compound, symmetry, method, remark, result
tetragonal intermetallic TiTaAu₄, "P4/mmm, no. 123", r2SCAN, -, unit-cell volume 103.7 Å³; number of atoms in the cell 6
triclinic rubidium silver uranium bromide Rb₁₂AgU₅Br₃₆, "P1̄, no. 2", r²SCAN+U, -, unit-cell volume (54 atoms) 2014 Å³
orthorhombic Cd₄S₃Se, "Pmc2₁, no. 26", Stillinger-Weber (force field), -, unit-cell volume 408.3 Å³; number of atoms in the cell 16
tetragonal lead zirconium titanium oxide Pb₃ZrTi₂O₉, "P4mm, no. 99", SevenNet-l3i5 (machine-learned potential), doubtful: it relaxed to a cell whose proportions differ from the given one's by over 8%, unit-cell volume 217.6 Å³; number of formula units Z 1
AuCuZn4, C2/m, PBEsol, -, unit-cell volume (Z = 2) 166.0 Å³
tetragonal strontium yttrium ruthenium silicide SrYRu₂Si₂, "P4mm, no. 99", PET-OMat-S (machine-learned potential), -, unit-cell volume (Z = 1) 130.0 Å³
orthorhombic AlB₃As₄, "Pmm2, no. 25", GFN1-xTB (tight binding), doubtful: it relaxed to a cell whose proportions differ from the given one's by over 8%, unit-cell volume 141.5 Å³; number of formula units Z 1
beta-platinous iodide, "P2₁/c, no. 14", PBEsol, -, unit-cell volume 380.5 Å³; number of atoms in the cell 12